{"formula": "Ta3GaC2", "sg": "P6_3/mmc, hexagonal", "xc": "r2SCAN", "unit-cell volume [Å³]": 157.3, "number of atoms in the cell": 12}
{"formula": "CoSCl", "sg": "C2/m, monoclinic", "xc": "rev-vdW-DF2", "unit-cell volume [Å³]": 209.8, "number of formula units Z": 4}
{"formula": "TiNiSi2", "sg": "Pmn2_1, orthorhombic", "xc": "PBE", "unit-cell volume [Å³]": 105.1, "number of atoms in the cell": 8}
{"formula": "β-diniobium carbide", "xc": "HSE12s", "unit-cell volume (Z = 3) [Å³]": 123.8, "volume per atom [Å³]": 13.75}
{"formula": "PbCd2S2Se", "sg": "P3m1", "xc": "LDA", "unit-cell volume (6 atoms) [Å³]": 166.7, "volume per atom [Å³]": 27.78}
{"formula": "potassium tetrafluorogallate (KGaF4)", "sg": "I-4m2, tetragonal", "xc": "PBE", "unit-cell volume [Å³]": 208.0, "number of formula units Z": 2}
{"formula": "HgMgZn2S2Se2", "sg": "Ima2", "xc": "PBEsol", "unit-cell volume [Å³]": 740.4, "number of formula units Z": 4}
{"formula": "V5As2Se4", "sg": "Pnnm, orthorhombic", "xc": "r2SCAN+rVV10", "unit-cell volume (22 atoms) [Å³]": 394.9}